Computed values

PET-OMAD-S (machine-learned potential) gives silicon dioxide in P21, No. 4 a cell volume V of 184.0 Å³ and a number of formula units Z of 4.
DFT (PBEsol) gives ScNiAl2 in Cmcm, No. 63 a cell volume V of 249.1 Å³ and a number of formula units Z of 4.
r2SCAN+rVV10 gives CdIBr in Pmmn a cell volume V (6 atoms) of 202.7 Å³.
DFT (PBEsol) predicts that FeCo2Pt3Ni2 in P4mm has a cell volume V (8 atoms) of 99.78 Å³ and a volume per atom of 12.47 Å³.
r2SCAN meta-GGA gives URuSb2 in P4/nmm, No. 129 a cell volume V of 183.2 Å³ and a number of atoms in the cell of 8.
DFT (PBEsol) predicts that SnSi6C in P-42m has a cell volume V of 147.9 Å³ and a number of atoms in the cell of 8.
r2SCAN meta-GGA predicts that Nb6AlSiC4 in P-6m2, No. 187 has a cell volume V of 158.6 Å³ and a number of formula units Z of 1.
r2SCAN meta-GGA predicts that Na3Al3(BO3)4 in I-43d, No. 220 has a cell volume V of 1082 Å³, a number of formula units Z of 4 and a volume per atom of 12.29 Å³.
DFT-LDA gives B2 ScPt a cell volume V of 33.67 Å³ and a number of formula units Z of 1.
r2SCAN meta-GGA predicts that Mo2IrRh in Cmmm, No. 65 has a cell volume V of 117.0 Å³, a number of atoms in the cell of 8 and a volume per atom of 14.62 Å³.
DFT (PBEsol) gives K2SCl4Br2 in I4/m, No. 87 a cell volume V of 479.6 Å³ and a number of formula units Z of 2.
r2SCAN meta-GGA gives Ce4Mg5Ge6 in Cmc21, No. 36 a cell volume V of 1442 Å³ and a number of formula units Z of 4.
PET-MAD-S 1.6+D3(BJ) (machine-learned potential) gives InGaAs2 in P3m1 a cell volume V of 101.0 Å³ and a number of atoms in the cell of 4.
PET-MAD-S 1.6 (machine-learned potential) predicts that rock-salt GeC in Fm-3m has a cell volume V of 81.49 Å³, a number of formula units Z of 4 and a volume per atom of 10.19 Å³.
r2SCAN meta-GGA gives CaPtCuZn4 in Cmmm, No. 65 a cell volume V of 458.9 Å³, a number of atoms in the cell of 28 and a volume per atom of 16.39 Å³.
optB88-vdW gives KEuGeS4 in P21, No. 4 a cell volume V (Z = 2) of 360.5 Å³.
optPBE-vdW predicts that Ni3Au3Pd2 in C222 has a cell volume V (Z = 2) of 239.8 Å³.
r2SCAN+U predicts that NaFe2O4 in P-1, No. 2 has a cell volume V of 83.65 Å³ and a number of formula units Z of 1.
r2SCAN meta-GGA gives PtGa in P63/mmc a cell volume V (Z = 2) of 67.48 Å³.
PET-OMat-S (machine-learned potential) gives Au3Ag in C2/m, No. 12 a cell volume V (Z = 2) of 143.1 Å³ and a volume per atom of 17.89 Å³.
DFT (PBEsol) predicts that BaCu2P4 in I4/mmm, No. 139 has a cell volume V of 258.6 Å³ and a number of formula units Z of 2.
DFT (PBEsol) gives Ba2InBiO6 in R-3, No. 148 a cell volume V (hexagonal axes, 30 atoms) of 450.9 Å³ and a volume per atom of 15.03 Å³.
PET-MAD-S 1.6 (machine-learned potential) gives γ-germanium(IV) nitride a cell volume V (Z = 8) of 552.6 Å³ and a volume per atom of 9.868 Å³.
r2SCAN meta-GGA predicts that K3CrH7 in Fmm2 has a cell volume V of 603.2 Å³ and a number of atoms in the cell of 44.
r2SCAN meta-GGA predicts that Ti2GaSi in P63/mmc, No. 194 has a cell volume V of 137.2 Å³ and a number of formula units Z of 2.
r2SCAN meta-GGA gives Ag2MgGeO4 in Pc, No. 7 a cell volume V (16 atoms) of 220.5 Å³.
DFT (PBEsol) gives Pu5Si3 in I4/mcm, No. 140 a cell volume V of 674.6 Å³ and a number of atoms in the cell of 32.
r2SCAN meta-GGA gives La2Cu2AsO2Se in P4mm, No. 99 a cell volume V (8 atoms) of 146.2 Å³.
r2SCAN meta-GGA gives Zn in Im-3m a cell volume V (2 atoms) of 28.86 Å³.
rMS-RPBEl predicts that MgCd2HgSe4 in Pmm2, No. 25 has a cell volume V of 233.2 Å³, a number of formula units Z of 1 and a volume per atom of 29.15 Å³.
HSE06 hybrid DFT gives Cs2Sr2PAs in P4mm, No. 99 a cell volume V of 242.3 Å³ and a number of atoms in the cell of 6.
r2SCAN meta-GGA predicts that TaNb6N7 in R-3, No. 148 has a cell volume V (hexagonal axes, Z = 3) of 452.3 Å³.